Computed values

With DFT-r2SCAN, we obtain for Hf3Zr3BeGe2 [P-62m] a density of 9.21 g/cm³, an energy above competing phases of 3 meV/atom, a cohesive energy of 5.86 eV/atom and a states at Fermi level of 1.08 per eV per atom.
Calculations on B4C [Cm] with vdW-DF3-opt2 (remark: in the model cell's axes, which needn't be the real crystal's) yield an elastic constant C11 of 499 GPa, an elastic constant C12 of 102 GPa, an elastic constant C13 of 96.4 GPa, an elastic constant C33 of 553 GPa, an elastic constant C44 of 202 GPa and an elastic constant C66 of 184 GPa.